According to r2SCAN+rVV10, tetragonal Sr$_{6}$P$_{3}$O$_{2}$ (I4/mmm, No. 139) has a reflectivity for light of wavelength 450 nm of 20 %, a reflectivity for light of wavelength 550 nm of 15 %, a reflectivity for light of wavelength 633 nm of 13 % and a reflectivity for light of wavelength 650 nm of 13 %.
According to DFT-r2SCAN, hexagonal TiCoC (titanium cobalt carbide) (P$\bar{6}$2m, No. 189) has a principal EFG component V$_{zz}$ at the Ti site of 0.45 ×10²¹ V/m², an asymmetry parameter of the electric field gradient at Ti of 0.48, a magnitude of e²qQ/h at the Ti site of 2.68 MHz, a maximum titanium nuclear quadrupole resonance (NQR) frequency of 0.560 MHz, a principal EFG component V$_{zz}$ at the Co site of 0.56 ×10²¹ V/m² and an asymmetry parameter of the electric field gradient at Co of 0.66.
According to r2SCAN+U, cubic Ra$_{2}$AmWO$_{6}$ (radium americium tungsten oxide) (Fm$\bar{3}$m, No. 225) has a ΔH$_{f}$ of -2.90 eV atom⁻¹.
At the r2SCAN+rVV10 level, orthorhombic Rb$_{3}$CuBr$_{5}$ (rubidium copper bromide) (Ibam, No. 72) shows a calculated band-gap energy of 0.37 eV.